Simulation summary

| crystal | symmetry | functional | result |
|---|---|---|---|
| Cs2H4AsPO8 | Pm | DFT-PBEsol | unit cell volume 240.9 Å³; number of atoms in the cell 16; volume per atom 15.06 Å³ |
| Pd5AuSn2 | Amm2 | DFT-PBE | unit cell volume 272.4 Å³; number of formula units Z 2; volume per atom 17.03 Å³ |
| Sc2RuAlO6 | P4/mmm | DFT-PBEsol | unit cell volume (10 atoms) 103.9 Å³; volume per atom 10.39 Å³ |
| Mg2PBr | R-3m | MACE-MPA-0 (machine-learned potential) | unit cell volume (hexagonal axes) 264.1 Å³; number of formula units Z 3 |
| Be2SnSiP4 | I-4 | DFT-HSE06 | unit cell volume 289.4 Å³; number of formula units Z 2; volume per atom 18.09 Å³ |
| LiCu2VSeS3 | Cm | DFT-HSE06 | unit cell volume (Z = 2) 362.9 Å³ |
| CaZrO3 | R-3 | DFT-r2SCAN | unit cell volume (hexagonal axes) 409.8 Å³; number of atoms in the cell 30; volume per atom 13.66 Å³ |
| HfTiSiGe | Pmmm | DFT-PBEsol | unit cell volume (4 atoms) 65.99 Å³; volume per atom 16.50 Å³ |
| MgAl | P-6m2 | MEAM (force field) | unit cell volume (2 atoms) 39.75 Å³ |
| CaIn2GeO6 | R-3 | DFT-PBEsol | unit cell volume (hexagonal axes, Z = 3) 397.5 Å³ |
| InCdSb | P6_3mc | rSCAN | unit cell volume (6 atoms) 167.9 Å³ |
| ZnCr5Se8 | F-43m | DFT-r2SCAN | unit cell volume (56 atoms) 1182 Å³ |